DFT results

With CCSD(T) embedded in RPA+, we obtain for chlorine diffusing interstitially in BeO (wurtzite, charge state +1) (remark: this method missed its lab check) a barrier height for (0 0 1) in-plane migration of 2.05 eV. With r²SCAN, we obtain for carbon diffusing interstitially in Ta [No. 229] (bcc) a ΔE_m for 3D migration of 1.60 eV. Calculations on indium diffusing interstitially in SiC (4H, charge state +1) with RPA+ on r2SCAN's orbitals (remark: this method missed its lab check) yield a barrier height for (0 0 1) in-plane migration of 3.30 eV. With r²SCAN, we obtain for migration of the Sc_Cd–V_Cd pair in CdTe [No. 216] (zinc-blende, charge state -1) a ΔE_m for 3D migration of 1.01 eV and an energy of the highest saddle point for an impurity jump of 0.78 eV. With r²SCAN, we obtain for C migration by the interstitial mechanism in SnO [P4/nmm] (tetragonal, charge -2) (remark: In r2SCAN a form with the displaced host atom further from the guest, or the host further rearranged, lies up to 0.8 eV below the lowest compact form) a migration energy for two-dimensional diffusion in the (0 0 1) plane of 1.30 eV and an activation barrier for 3D migration (upper bound) of 1.96 eV. Calculations on hafnium diffusing interstitially in GaSb (zinc-blende, charge state +1, unpaired electrons: 3) with r²SCAN (remark: If the spin changes on the way, to 1 unpaired electrons, the barrier in r2SCAN could be as low as 1.19 eV) yield a ΔE_m for three-dimensional migration of 1.57 eV. Calculations on vacancy-mediated selenium self-diffusion in orthorhombic GeSe (ion charge: -2, path: the easiest) with HSE06 on a learned potential's paths yield an activation energy for migration of 0.70 eV. Calculations on migration of the P_N–V_N pair in BN (hexagonal, charge state +1) with r²SCAN (remark: this method missed its lab check) yield a barrier height for (0 0 1) in-plane migration of 5.20 eV. Calculations on barium diffusing interstitially in BaRu₂O₆ [No. 162] (ion charge: 2, path: the easiest) with HSE06 on a learned potential's paths yield an activation energy for migration of 0.75 eV. Calculations on Zn migration by the interstitial mechanism in HfZrO4 (ordered ferroelectric, charge +2) with RPA+ on r2SCAN's orbitals (remark: this method missed its lab check) yield an activation energy for migration along [1 0 0] of 1.66 eV. With HSE06 on a learned potential's paths, we obtain for vacancy-mediated zinc self-diffusion in defect chalcopyrite ZnIn₂Te₄ (ion charge: 2, path: the easiest) an activation energy for migration of 1.31 eV. With r²SCAN, we obtain for Na migration by the interstitial mechanism in SrTiO3 (tetragonal, charge +1) (remark: this method missed its lab check) a ΔE_m for three-dimensional migration of 0.93 eV.